DFT results

Task: estimate the r2SCAN's bands fitted to HSE06's (with spin-orbit coupling) result for AuAlTe2 (I-42d, no. 122) (temperature: 600, bands: hse06, carriers: electrons, doping: 19).
Answer: Eg used (HSE06+SOC) 1.05 eV